Calculated properties

Sn<sub>3</sub>Si<sub>2</sub>Ge<sub>2</sub>C<sub>3</sub> (space group No. 8) was studied in MACE-MPA-0 (machine-learned potential), where its heat of formation equals 0.4 eV atom⁻¹.